| formula | symmetry | method | result |
|---|---|---|---|
| KVS2 | R-3m | r2SCAN meta-GGA | unit cell volume (hexagonal axes, 12 atoms) 249.8 Å³ |
| SnPSe3 | P21/c | DFT-LDA | volume of the conventional unit cell 474.3 Å³; number of formula units Z 4 |
| Pb2MgSeTe2 | I4mm | PET-OMat-S (machine-learned potential) | unit cell volume (Z = 2) 370.3 Å³; volume per atom 30.86 Å³ |
| Sc2Rh5B2P | P4/mbm | r2SCAN meta-GGA | unit cell volume (Z = 2) 257.8 Å³ |
| MoRu3 | Pmmn | DFT (PBEsol) | unit-cell volume (8 atoms) 110.3 Å³; volume per atom 13.79 Å³ |
| SrAgZn2In | Imm2 | DFT (PBEsol) | unit-cell volume 219.9 Å³; number of formula units Z 2; volume per atom 21.99 Å³ |
| InAl3P2SbAs | Amm2 | DFT (PBEsol) | unit-cell volume 387.6 Å³; number of formula units Z 2 |
| Hf3S2Se3Te | P3m1 | DFT-LDA | unit cell volume 207.3 Å³; number of formula units Z 1 |
| rock-salt VN | Fm-3m | SevenNet-l3i5 (machine-learned potential) | unit cell volume 70.19 Å³; number of atoms in the cell 8; volume per atom 8.774 Å³ |
| ZrPtAu7 | Imm2 | HSE06 hybrid DFT | volume of the conventional unit cell 318.0 Å³; number of formula units Z 2 |
| LaYSbBi | Cm | r2SCAN meta-GGA | unit-cell volume (Z = 2) 267.0 Å³; volume per atom 33.37 Å³ |
| olivine-type LiInSiO4 | - | r2SCAN meta-GGA | unit cell volume 308.8 Å³; number of atoms in the cell 28 |
| La2ScAlO6 | I4/m | HSE06 hybrid DFT | cell volume 239.0 Å³; number of formula units Z 2 |
| Mg5Y3 | I4/mmm | MACE-MPA-0 (machine-learned potential) | unit cell volume 418.6 Å³; number of formula units Z 2 |
| ICl | Cm | r2SCAN+D3(BJ) | unit cell volume 298.0 Å³; number of formula units Z 4 |
| Mg2LaZn4 | I4/mmm | SevenNet-l3i5 (machine-learned potential) | unit cell volume (Z = 2) 278.0 Å³ |
| MgAu14Zn | P4/mmm | r2SCAN meta-GGA | unit cell volume 275.8 Å³; number of atoms in the cell 16 |
| PrPt4Tl | I4/mmm | r2SCAN meta-GGA | unit cell volume (24 atoms) 494.6 Å³ |
| Hf3ZrTc2 | P4/mmm | r2SCAN meta-GGA | unit cell volume 114.6 Å³; number of formula units Z 1 |
| KLiSe | P-6m2 | optPBE-vdW | cell volume 79.25 Å³; number of formula units Z 1 |
| ScNb3Re2 | Imm2 | r2SCAN meta-GGA | cell volume (Z = 2) 216.5 Å³ |
| K2Ti2Sn2O7 | P-3m1 | r2SCAN meta-GGA | volume of the conventional unit cell 236.7 Å³; number of atoms in the cell 13 |
| Ba3Sr9Bi4I4Br8 | P4/mmm | HSE06 hybrid DFT | volume of the conventional unit cell 1189 Å³; number of atoms in the cell 28; volume per atom 42.46 Å³ |
| Ba3SrO4 | Cmmm | r2SCAN meta-GGA | unit-cell volume 324.3 Å³; number of formula units Z 2 |